Calculated properties

* Hf1 S6 Zr1 (space group Pm): r2SCAN with spin–orbit coupling undoped carriers of each sign (900 K) 4e+16 per cm³
* Zn2Ge3O8 (space group P4332), at 600 K: r2SCAN lattice thermal conductivity 5.2 W/(m K), isotopically pure lattice thermal conductivity 5.2 W/(m K), lattice thermal conductivity in 100 nm grains 3.1 W/(m K), lattice thermal diffusivity 1.5 mm²/s, isochoric heat capacity 3.53 MJ/(m³ K), heat capacity weighted anharmonic linewidth percent of frequency 3.3
* wurtzite-kesterite CZSiS: r2SCAN with HSE06 band edges p type limit above valence band 0.32 eV, n type limit below conduction band 1.67 eV
* MnPt9Ge2 (space group P4/mmm): r2SCAN quadrupole coupling size (Ge) 0.430 MHz, highest NQR line (Ge) 0.071 MHz
* Ba1 Pd1 Sb1 (space group P-6m2): r2SCAN+rVV10 permittivity at 633 nm (ε1) -2.1, permittivity at 633 nm (ε2) 14
* Cu4 Na2 S3 (space group C2/m): r2SCAN shear modulus 23.1 GPa, Young's modulus 60.8 GPa, Poisson ratio 0.32, density 4.48 g/cm³, hydrostatic bulk modulus 54.4 GPa, universal anisotropy index 0.71; vs experiment: density 4.45 g/cm³ (Ag4K2S3 type, single crystal, directly measured density)
* Al3 Gd2 La1 Te6 (space group P1): TPSSh largest spin moment on one atom 6.788 μB
* Ag3 Se8 Sn4 (space group C2/m), 119Sn Mössbauer parameters: r2SCAN+rVV10 mean isomer shift against CaSnO3 or SnO2 2.56 mm/s
* Fr2KCrF6 (space group Fm-3m): r2SCAN+U shifted to the HSE06 gap refractive index at long wavelengths 1.55, electronic permittivity 2.41, refractive index at 589 nm 1.56, Abbe number 83, onset of direct absorption at 1 per μm 8.28 eV, calculated onset above band gap 2.41 eV
* Ba1 Ga1 In3 (space group I4mm): r2SCAN reflectance (450 nm) 66 %, reflectance (550 nm) 61 %, reflectance (633 nm) 59 %, reflectance (650 nm) 59 %
* SrCa2SSe2 (space group Immm): vdW-DF3-opt1 transverse speed of sound in a polycrystal 3.032 km/s, elastic Debye temperature 338.5 K
* B1 Pt1 Rh2 Y1 (space group P4/mmm): r2SCAN resistivity times mean free path along worst axis 189 ×10⁻¹⁶ Ω m²
* S2 Ta3 (space group Aem2): r2SCAN with spin–orbit coupling (remark: The undoped crystal's own electrons and holes change the coefficient by 10 μV/K or more up to 10²⁰ per cm³ at 300 K, up to 10²⁰ at 600 K and up to 10²¹ at 900 K, and the second set's often at heavier doping and lower temperature too. Those values hang on the overlap, and on giving electrons and holes the same relaxation time. r2SCAN can close a real gap. HSE06 gives these bands no gap) undoped Seebeck coefficient (a, 300 K) -29 μV/K, undoped Seebeck coefficient (a, 600 K) -30 μV/K, undoped Seebeck coefficient (a, 900 K) -24 μV/K, undoped Seebeck coefficient (b, 300 K) 43 μV/K, undoped Seebeck coefficient (b, 600 K) 48 μV/K, undoped Seebeck coefficient (b, 900 K) 39 μV/K
* Ga2 Ni1 Ti6 (space group P-62m): r2SCAN mean Bader basin volume (Ti) 12.9 Å³, mean Bader basin volume (Ni) 20.6 Å³, mean Bader basin volume (Ga) 22.9 Å³
* Y2Pd (space group Pnma): r2SCAN plasma frequency 2.43 eV, rms Fermi velocity 2.31 ×10⁵ m/s, resistivity times mean free path 20.7 ×10⁻¹⁶ Ω m², lowest plasma frequency 1.73 eV, highest plasma frequency 3.12 eV, resistivity times mean free path along best axis 13.2 ×10⁻¹⁶ Ω m²
* Y3RuAu2 (space group P4/mmm): r2SCAN elastic constant (C11) 161 GPa, elastic constant (C12) 71.2 GPa, elastic constant (C13) 74.3 GPa, elastic constant (C33) 153 GPa, elastic constant (C44) 36.6 GPa, elastic constant (C66) 35.8 GPa
* Cu1 P2 S6 V1 (space group P1): HSE06 calculated band gap 1.91 eV
* LiCuBi2O2S2 (space group P-4m2): MACE-MPA-0+D3(BJ) (machine-learned potential) elastic constant C44 34.04 GPa, Poisson's ratio (Hill average) 0.306, longitudinal speed of sound in a polycrystal 4.001 km/s, transverse speed of sound in a polycrystal 2.115 km/s, elastic Debye temperature 280.7 K
* Al4 In1 Sb5 (space group Imm2), Sb(In): DD-RSH-CAM transition level below conduction band (+2/+1) 1.19 eV, transition level below conduction band (+1/0) 0.80 eV
* Al1 Hf4 In1 (space group P-6m2): MACE-MPA-0 (machine-learned potential) (remark: without LO-TO splitting) top optical phonon 266 cm-1
* Be1 Li2 Si1 Te4 (space group I-4), at T = 300 K: r2SCAN+rVV10 lattice thermal conductivity 6.0 W/(m K), isotopically pure lattice thermal conductivity 6.2 W/(m K), lattice thermal conductivity in 100 nm grains 3.2 W/(m K), lattice thermal diffusivity 4.4 mm²/s, isochoric heat capacity 1.36 MJ/(m³ K), heat capacity weighted anharmonic linewidth percent of frequency 1.6
* Al2 Ru1 W1 (space group Ama2): SevenNet-l3i5 (machine-learned potential) (remark: doubtful: it relaxed to a cell whose proportions differ from the given one's by over 8%) shear modulus (Hill average) 45.53 GPa, Young's modulus (Hill average) 125.5 GPa, Poisson's ratio (Hill average) 0.378, longitudinal speed of sound in a polycrystal 4.970 km/s, transverse speed of sound in a polycrystal 2.201 km/s, elastic Debye temperature 300.1 K
* Au2 Ba5 (space group C2/c): r2SCAN log moment slope with log volume 0.76, hydrostatic bulk modulus 13.3 GPa
* Na2Al(OH)4Cl (space group P4/nmm): r2SCAN electron density of states mass 0.46 m_e, effective density of conduction states at 300 K 8e+18 per cm³, distance to the next conduction band 1.94 eV, hole mass 4.1 m_e, hole density of states mass 5.3 m_e, effective density of valence states at 300 K 3e+20 per cm³
* Co1 Ir2 Y8 (space group C2/m): r2SCAN states at the Fermi level 0.87 per eV per atom
* Cu1 La3 Se7 Si1 (space group P6_3): r2SCAN and r2SCAN+rVV10 (remark: signs depend on the cell's orientation) ions' part of the Pockels coefficient (r33) -0.82 pm/V, ions' part of the Pockels coefficient (r13) -0.01 pm/V, ions' part of the Pockels coefficient (r51) 0.01 pm/V, ions' part of the Pockels coefficient (r41) 0.10 pm/V
* C2 Cu1 Zn3 (space group P3m1): G0W0@r2SCAN lifetime of electrons at 2 eV by G0W0 13.5 fs, inelastic mean free path of electrons at 2 eV by G0W0 9.9 nm, inelastic mean free path of electrons at 5 eV by G0W0 2.7 nm, lifetime of holes at 2 eV by G0W0 12.5 fs, inelastic mean free path of holes at 2 eV by G0W0 8.0 nm
* Cs4 O10 Pa3 (space group I4/mmm), at T = 300 K: r2SCAN median speed (heat carriers along the worst direction) 1.2 km/s, median lifetime (heat carriers along the worst direction) 30 ps
* FeNiRhZn (space group F-43m): r2SCAN nearest neighbours (Fe–Ni) 2.53 Å, nearest neighbours (Fe–Rh) 2.53 Å, nearest neighbours (Ni–Zn) 2.53 Å
* Sr3CuTa2O9 (space group C2/m): r2SCAN (remark: elastically unstable) elastic constant (C44) -23.3 GPa, elastic constant (C55) 85.8 GPa, elastic constant (C66) 18.8 GPa, elastic constant (C15) 22.4 GPa, elastic constant (C25) -0.1 GPa, elastic constant (C35) 15.6 GPa
* Mg14 Sb1 Sn1 (space group P-6m2), 119Sn Mössbauer parameters: r2SCAN isomer shift against CaSnO3 or SnO2 (Sn) 2.26 mm/s
* cubic PbS (110)/monoclinic ScNbO4 (110) heterojunction: r2SCAN+rVV10 with HSE06 band edges valence offset (film less substrate) 3.44 eV